Calculated properties

When Ni4PtB2S (I4/mcm) is calculated with r²SCAN, the cell volume (32 atoms) is 329.0 Å³.

When Li2MnBeP2 (P4/nmm) is calculated with r²SCAN+rVV10, the cell volume V is 176.5 Å³ and the number of formula units Z is 2.

When the barium titanium oxide BaTiO3 (#194) is calculated with r²SCAN, the unit cell volume (20 atoms) is 271.8 Å³.

We ran vdW-DF3-opt1 on the W-Co compound WCo (#51) and found that its cell volume is 51.00 Å³ and its number of atoms in the cell is 4.

We ran r²SCAN on Fe2AsP (P21/c) and found that its conventional cell volume (16 atoms) is 201.3 Å³.

We ran r²SCAN on the radium strontium copper oxide RaSrCuO3 (#12) and found that its cell volume is 392.6 Å³ and its number of atoms in the cell is 24.

When the hafnium gallium carbide Hf2GaC (#160) is calculated with SOGGA11, the cell volume V (hexagonal axes, 12 atoms) is 203.5 Å³.

When T2-MgAl2C2 is calculated with MACE-MPA-0+D3(BJ) (machine-learned potential), the cell volume V (5 atoms) is 56.48 Å³.

When the lanthanum iridium silicide LaIrSi (#109) is calculated with r²SCAN, the unit-cell volume is 261.2 Å³ and the number of atoms in the cell is 12.

When the tantalum nickel platinum telluride Ta5Ni21Pt5Te10 (#79) is calculated with r²SCAN, the volume of the unit cell (82 atoms) is 1406 Å³.

We ran GGA-PBEsol on the Co-Pd-Ni compound Co5Pd2Ni5 (#12) and found that its unit cell volume (24 atoms) is 267.6 Å³.

We ran r²SCAN+rVV10 on the barium phosphide Ba3P14 (#2) and found that its unit cell volume (17 atoms) is 500.0 Å³ and its volume per atom is 29.41 Å³.

When Ba2CuO2Cl (#166) is calculated with r²SCAN+rVV10, the volume of the unit cell (hexagonal axes) is 443.0 Å³ and the number of formula units Z is 3.

When the mercury lead sulfide Hg3PbS4 (#215) is calculated with N12-SX, the unit cell volume (Z = 1) is 224.9 Å³.

When AuAg2SiSe4 (#121) is calculated with PET-MAD-S 1.6 (machine-learned potential), the cell volume V (16 atoms) is 397.9 Å³.

We ran WC on Zn3AsCl3 (#6) and found that its volume of the unit cell (Z = 1) is 175.8 Å³.